{"formula": "GaOSc3", "sg": "Pmmm, orthorhombic", "xc": "HSE06", "cell volume V (Z = 1) [Å³]": 84.25, "volume per atom [Å³]": 16.85}
{"formula": "Zn2PCl", "sg": "P212121", "xc": "HSE06", "cell volume V (Z = 4) [Å³]": 385.6}
{"formula": "Re3C", "sg": "P-6m2", "xc": "vdW-DF3-opt2", "cell volume V [Å³]": 49.48, "number of atoms in the cell": 4, "volume per atom [Å³]": 12.37}
{"formula": "Br3KTl2", "sg": "Immm, orthorhombic", "xc": "PET-OMat-S (machine-learned potential)", "cell volume V [Å³]": 462.2, "number of formula units Z": 2, "volume per atom [Å³]": 38.52}
{"formula": "As4Ni2Sr2TaTi", "sg": "C222, orthorhombic", "xc": "SCAN+rVV10", "cell volume V (20 atoms) [Å³]": 401.2}
{"formula": "Cl3H5Si2", "sg": "P2_1, monoclinic", "xc": "r2SCAN+D4", "cell volume V [Å³]": 371.8, "number of formula units Z": 2, "volume per atom [Å³]": 18.59}
{"formula": "GeS2", "sg": "P4_2/mnm, tetragonal", "xc": "PBEsol", "cell volume V [Å³]": 117.0, "number of atoms in the cell": 6}
{"formula": "RhP", "sg": "Cmcm", "xc": "rev-vdW-DF2", "cell volume V (Z = 4) [Å³]": 124.2, "volume per atom [Å³]": 15.52}
{"formula": "sphalerite TeZn", "xc": "PBEsol", "cell volume V (Z = 4) [Å³]": 223.3}
{"formula": "LiCu3", "sg": "Pm-3m", "xc": "HSE06", "cell volume V (4 atoms) [Å³]": 48.65}
{"formula": "Cl6CsTa", "sg": "C2/m, monoclinic", "xc": "PBEsol", "cell volume V (Z = 2) [Å³]": 520.6}
{"formula": "Al3MgRh", "sg": "Pnma, orthorhombic", "xc": "r2SCAN", "cell volume V (20 atoms) [Å³]": 340.8}
{"formula": "Br6MnV", "sg": "R-3, rhombohedral", "xc": "r2SCAN+U", "cell volume V (hexagonal axes) [Å³]": 642.0, "number of formula units Z": 3}
{"formula": "Br6Na2PbSr", "sg": "R3, rhombohedral", "xc": "PBEsol", "cell volume V (hexagonal axes, 30 atoms) [Å³]": 986.9}
{"formula": "AsCd6K3P5Rb3", "sg": "P31m, trigonal", "xc": "PBEsol", "cell volume V (Z = 1) [Å³]": 511.6}
{"formula": "GaLu31O64", "sg": "Cm, monoclinic", "xc": "r2SCAN", "cell volume V [Å³]": 2308, "number of formula units Z": 2}
{"formula": "Cl5NiTl2", "sg": "P4/mmm, tetragonal", "xc": "r2SCAN+U+rVV10", "cell volume V (Z = 1) [Å³]": 214.5}
{"formula": "Sr2AgAuO4", "sg": "C2/m", "xc": "MACE-MPA-0 (machine-learned potential)", "cell volume V [Å³]": 260.2, "number of formula units Z": 2, "volume per atom [Å³]": 16.26}
{"formula": "HfTi2N3", "sg": "I4/mmm", "xc": "PBE", "cell volume V (12 atoms) [Å³]": 125.4, "volume per atom [Å³]": 10.45}
{"formula": "O4SnZr", "sg": "Cmmm, orthorhombic", "xc": "HISS", "cell volume V (12 atoms) [Å³]": 146.9}
{"formula": "BrCd3Cl3F2", "sg": "Fmm2, orthorhombic", "xc": "PBE", "cell volume V [Å³]": 1045, "number of formula units Z": 4}
{"formula": "Al2GaOsReSi", "sg": "C2, monoclinic", "xc": "HSEsol", "cell volume V [Å³]": 160.6, "number of formula units Z": 2}
{"formula": "Mo4Rh8Co3Ir", "sg": "Cm", "xc": "r2SCAN", "cell volume V (32 atoms) [Å³]": 434.7}
{"formula": "Si", "sg": "C2/m, monoclinic", "xc": "SCC-DFTB (tight binding)", "cell volume V (16 atoms) [Å³]": 339.5}
{"formula": "Pd2Ga2Cd", "sg": "P-3m1", "xc": "MACE-MPA-0 (machine-learned potential)", "cell volume V (Z = 1) [Å³]": 91.59}
{"formula": "GeO4Si", "sg": "P6_3mc, hexagonal", "xc": "PET-OMAD-S (machine-learned potential)", "cell volume V (12 atoms) [Å³]": 227.0}
{"formula": "InN2Sc", "sg": "P3m1, trigonal", "xc": "rev-vdW-DF2", "cell volume V [Å³]": 60.90, "number of formula units Z": 1}
{"formula": "Bi3InMnSc", "sg": "P4/nmm, tetragonal", "xc": "r2SCAN+rVV10", "cell volume V [Å³]": 298.1, "number of formula units Z": 2}
{"formula": "CrV7", "sg": "I4/mmm, tetragonal", "xc": "r2SCAN", "cell volume V (Z = 2) [Å³]": 208.0, "volume per atom [Å³]": 13.00}
{"formula": "ErO5SbZr", "sg": "Pcca, orthorhombic", "xc": "r2SCAN+rVV10", "cell volume V (Z = 4) [Å³]": 421.4, "volume per atom [Å³]": 13.17}
{"formula": "YWN2", "sg": "Pnma", "xc": "r2SCAN", "cell volume V (16 atoms) [Å³]": 191.5}
{"formula": "Pb2TiRuO6", "sg": "P4/mmm", "xc": "PBE", "cell volume V [Å³]": 126.4, "number of atoms in the cell": 10}